First-principles data

At the r²SCAN+rVV10 level, orthorhombic Cu₂ZnO₃ (space group F222) shows a theoretical density of 6.05 g/cc, an E_hull (compound itself excluded from the hull) of 38 meV atom⁻¹ and an atomisation energy per atom of 4.13 eV atom⁻¹. According to r²SCAN, H-phase Ti₂CS has a theoretical density of 4.66 g/cc, an E_hull (compound itself excluded from the hull) of -55 meV atom⁻¹, an atomisation energy per atom of 6.41 eV atom⁻¹ and an electronic DOS g(EF) of 0.24 per eV per atom. When it is measured, the density is 4.62 g/cm³ (theoretical density from lattice parameters). According to r²SCAN, tetragonal Th₂BC₂ (space group I4/mmm) (no spin) has a theoretical density of 10.34 g/cc, an atomisation energy per atom of 7.11 eV atom⁻¹ and an electronic DOS g(EF) of 0.401 per eV per atom. According to PBEsol, orthorhombic TiWP (space group Pnma) has a theoretical density of 10.19 g/cc and an electronic DOS g(EF) of 0.71 per eV per atom. According to r²SCAN, hexagonal GdMg₂ (space group P6₃/mmc) has a theoretical density of 4.28 g/cc, an E_hull (compound itself excluded from the hull) of -13 meV atom⁻¹, an atomisation energy per atom of 2.59 eV atom⁻¹ and an electronic DOS g(EF) of 0.93 per eV per atom. According to PBE, SbOF (space group P213) has a theoretical density of 4.83 g/cc, an E_hull (compound itself excluded from the hull) of 119 meV atom⁻¹ and an atomisation energy per atom of 3.98 eV atom⁻¹. According to r²SCAN, monoclinic Rb₂Cd₂O₃ (space group P2₁/c) has a theoretical density of 5.42 g/cc, an E_hull (compound itself excluded from the hull) of -7 meV atom⁻¹ and an atomisation energy per atom of 2.99 eV atom⁻¹. At the r²SCAN+rVV10 level, tetragonal ZnIn₂SnSb₄ (space group I4̄2m) shows a theoretical density of 5.69 g/cc, an E_hull (compound itself excluded from the hull) of 5 meV atom⁻¹ and an atomisation energy per atom of 2.84 eV atom⁻¹.